CsTlCl3 (cesium thallium trichloride) [I4/m] by HSE06 => computed direct band gap 2.38 eV, computed Eg (with SOC) 1.77 eV, computed smallest same-k valence-to-conduction gap with SOC 2.37 eV [measured: CsTlCl3 (perovskite): optical gap = 2.5 eV (approximate)]
amorphous Zr56Nb26Hf18 oxide by r²SCAN+rVV10 (remark: a learned potential made the glass) => dens. 5.983 g/cm³, Young's modulus 127.826 GPa, average cation CN 6.409, bond length averaged over all bonds 2.097 Å, formation energy relative to the pure elements -3.446 eV per atom
α-SnO [P4/nmm], F on O's site next to Na on Sn's site by HSE06 => net magnetic moment of the defect with charge 0 0 μ_B
NbTaHf2Ba3O12 [Cm] by HSE06 => volume per atom 15 Å³/atom
Li2Ti6O13 (lithium hexatitanate) [C2/m] by r²SCAN => rigidity modulus 41 GPa, Young's modulus 113 GPa
Sn2Pb3SSe4 [I4/mmm] by optB88-vdW (remark: doubtful: it includes the strain energy of another functional's geometry) => heat of formation -0.6 eV per atom
Cu16H [Im-3m], without spin polarization by r²SCAN => crystallographic density Dx 9.13 g/cm³, cohesive energy 3.77 eV per atom, Fermi-level density of states 0.266 per eV per atom
PtLa3N [Pnma] by r²SCAN => total DOS at the Fermi energy calculated with SOC 0.82 per eV per atom, cohesive energy per atom with spin-orbit coupling (SOC) 5.47 eV per atom
CrMoW6 [Cmmm] by r²SCAN => compression modulus 299 GPa
YCo4Ga [F-43m] by r²SCAN => perceptual lightness L* 81, CIELAB a* (+ red, − green) -3, color parameter b* 4, colour coordinate C* (CIELAB) 5
(110) thortveitite-type indium germanate surface [C2/m], terminated by 2 O, with In beneath, from the bulk band edges by HSE06 => E_vac − E_CBM 4.9 eV
(30-32) SnRhY surface [P-62m] by r²SCAN => workfunction 3.9 eV
AuSrSi [P-6m2] by optPBE-vdW => minimum optical phonon frequency ω_min at the Γ point (imaginary modes negative) 94.25 cm-1
Cs2AgBaBr5 [Cmc21] by r²SCAN+rVV10 => electron effective mass along a 0.31 m_e, electron effective mass along the c axis 0.44 m_e, me*[010] 0.56 m_e
VNi5Si3 [Pnma] by r²SCAN => compression modulus 194 GPa
MgPd2Al5 [Immm] by r²SCAN => electric field gradient Vzz at Mg 2.47 ×10²¹ V/m², asymmetry parameter η of the Mg EFG tensor 0.35, Mg quadrupolar coupling constant CQ (absolute value) 11.9 MHz, highest nuclear quadrupole resonance frequency of magnesium 3.49 MHz, electric field gradient Vzz at Pd -6.39 ×10²¹ V/m², asymmetry parameter η of the Pd EFG tensor 0.19